DFT results

r2SCAN+rVV10 predicts that an orthorhombic CdLuRbTe3(041) slab (Cmcm) has a surface energy of 0.41 J/m².
r2SCAN+rVV10 gives the (11-23) surface of Zr3N2 (R-3c) a surface energy of 2.22 J/m².
r²SCAN predicts that an orthorhombic ordered Mg0.5Cd0.5Se0.5S0.5(100) slab (Pna21) has a surface energy of 0.45 J/m².
r²SCAN predicts that a hexagonal Mn6Si2B(20-21) slab (P-62m) has a surface energy of 1.95 J/m².
r²SCAN predicts that the (001) surface of Mg3Pd13Si2 (P4/mmm) has a surface energy of 1.44 J/m².
r2SCAN+rVV10 predicts that a tetragonal ZnHf2(107) slab (I4/mmm) has a surface energy of 2.19 J/m².
HSE gives a tetragonal AlGa2Ni3(110) slab (P4/mmm) (4.0 Å film) (remark: doubtful: it includes the strain energy of another functional's geometry) a surface energy of 1.47 J/m².
r2SCAN+U gives a monoclinic MnCaSi2O6(110) slab (C2/c) a surface energy of 0.85 J/m².